Calculated properties

rhombohedral Ca9Nb7O24 (R-3, #148), double counting: following, bands: pbesol, kelvin: 600 by PBEsol+DMFT at 600 K, paramagnetic → DMFT-calculated electronic gap of the paramagnet 0.0 eV, DMFT quasiparticle mass enhancement m*/mb 1.35, DMFT-calculated electronic heat capacity coefficient per f.u. 37.1 mJ/(mol K²), DMFT long-time local moment along one axis in the paramagnetic state, maximum over sites 0.26 Bohr magnetons, maximum DMFT instantaneous local moment √⟨m_z²⟩ 1.46 Bohr magnetons
monoclinic K6U5V2O23 (P21/c, #14) by r²SCAN shifted to the HSE06 gap → real part of the refractive index for E ∥ c at 589 nm 1.89, RI (589 nm, ⊥ bc plane) 1.95, nb(589 nm) 1.97
Rb2NaHoF6 (I4/m) by DFT (r2SCAN) → magnitude of e²qQ/h at the Na site 0.116 MHz, highest-frequency Na NQR line 0.058 MHz
orthorhombic LaRh3Sb (Cmcm, #63) by DFT (r2SCAN) → enthalpy of formation -0.64 eV per atom